Computed values

[Stillinger-Weber (force field)] Zn3S2Se [P3m1, #156]: conventional cell volume = 250.5 Å³, number of formula units Z = 2
[r2SCAN] Hf3ZrO8 [P1, #1]: unit cell volume = 133.0 Å³, number of formula units Z = 1
[r²SCAN+rVV10] RbK2Na3Br6 [C2/m, #12]: volume of the conventional unit cell (Z = 2) = 739.9 Å³, volume per atom = 30.83 Å³
[r2SCAN] TaRuSi [Ima2, #46]: unit cell volume (36 atoms) = 522.4 Å³, volume per atom = 14.51 Å³
[HSE06] NbRu2 [P-6m2, #187]: unit cell volume = 88.05 Å³, number of formula units Z = 2
[r2SCAN] NaSrBi [F-43m]: cell volume V (Z = 4) = 466.0 Å³
[rev-vdW-DF2] PbBi2Se4 [C2/m]: conventional cell volume = 407.3 Å³, number of formula units Z = 2
[SevenNet-0 (machine-learned potential)] ScIn2Al3Mg3O12 [Cm]: unit cell volume (42 atoms) = 479.0 Å³, volume per atom = 11.40 Å³
[r²SCAN+D3(BJ)-ATM] zirconium orthosilicate [Cmmm, #65]: volume of the conventional unit cell (Z = 2) = 122.9 Å³, volume per atom = 10.24 Å³
[r2SCAN] Ba4Pt [P2/m]: unit cell volume = 271.4 Å³, number of formula units Z = 1, volume per atom = 54.29 Å³
[OFR2] MgCdZnTe2Se [C2, #5]: volume of the conventional unit cell = 705.2 Å³, number of formula units Z = 4
[LAK] Pb2SnTiO6 [P4/mmm]: unit cell volume (Z = 1) = 131.6 Å³, volume per atom = 13.16 Å³
[PBEsol] ordered Cd0.5Zn0.5S0.75Se0.25 [P3m1, #156]: cell volume = 181.5 Å³, number of atoms in the cell = 8
[r2SCAN] BaMg3La2 [P4/mmm, #123]: unit cell volume = 207.7 Å³, number of atoms in the cell = 6
[r2SCAN] Mg2ZnO3 [I4/mmm]: conventional cell volume = 113.1 Å³, number of atoms in the cell = 12, volume per atom = 9.426 Å³
[MACE-MPA-0 (machine-learned potential)] Nb4Fe5Ge [P4/mmm, #123]: unit cell volume (Z = 1) = 140.4 Å³
[PBEsol] BAl2N2As [P3m1]: volume of the conventional unit cell (Z = 2) = 140.3 Å³, volume per atom = 11.69 Å³
[PBEsol+U] MgPb3S4 [C2/m, #12]: volume of the unit cell (Z = 2) = 378.9 Å³
[PET-MAD-S 1.6 (machine-learned potential)] ordered In0.5Ga0.5Te [I4/mcm, #140]: unit cell volume (16 atoms) = 493.0 Å³, volume per atom = 30.81 Å³
[BLYP+D3] SrInP [P3m1]: unit cell volume = 87.67 Å³, number of atoms in the cell = 3
[r2SCAN] LaPtAs [P6_3/mmc, #194]: volume of the unit cell (Z = 4) = 270.4 Å³
[SG4] TaIr2Cu [P4/mmm]: unit cell volume = 56.81 Å³, number of formula units Z = 1, volume per atom = 14.20 Å³
[r2SCAN] HfTa14Nb [Cmmm, #65]: unit cell volume (32 atoms) = 583.7 Å³
[r2SCAN] titania [P-3m1, #164]: volume of the conventional unit cell = 36.45 Å³, number of formula units Z = 1, volume per atom = 12.15 Å³